DFT results

crystal & space group & system & theory & result \\
\hline
Ir3Co & Imm2 & spins up-up-down & GGA-PBEsol & net magnetization 0.17 μB/atom \\
C20H36Sn2 & P-1 & - & r²SCAN+rVV10 & energy spacing of the two uppermost valence bands 1.01 eV \\
BiSbF$_8$ & No. 11 & - & r²SCAN+rVV10 & C$_{11}$ 46.0 GPa; C$_{12}$ 24.4 GPa; C$_{13}$ 30.0 GPa; C$_{22}$ 57.4 GPa; C$_{23}$ 31.1 GPa; C$_{33}$ 74.0 GPa \\
Ti$_4$SiN$_3$ & No. 194 & - & r²SCAN & B$_0$ 232 GPa \\
3C-SiC & No. 216 & (B$_\text{Si}$–B$_\text{Si}$) defect complex & r²SCAN & E$_{bind}$ (energy cost of separating the pair) for (B$_\text{Si}$-B$_\text{Si}$)$^{2-}$ formed from B$_\text{Si}^{1-}$ + B$_\text{Si}^{1-}$ -0.53 eV \\
ZnHf & No. 221 & - & r²SCAN & electronic density of states N(E$_F$) with SO coupling 0.23 per eV per atom; atomisation energy per atom including spin-orbit effects 3.98 eV atom⁻¹ \\
Ru$_2$Lu$_2$O$_7$ & No. 227 & Vac$_\text{O}$ migration, ion charge: -2, path: the easiest & r²SCAN on a learned potential's paths & migration energy barrier 0.74 eV \\
YCr2Al20 & Fd-3m & - & r²SCAN & root-mean-square displacement of Y along one axis at 298 K 0.084 Å; root-mean-square displacement of Cr along one axis at 298 K 0.068 Å; root-mean-square displacement of Al along one axis at 298 K 0.091 Å \\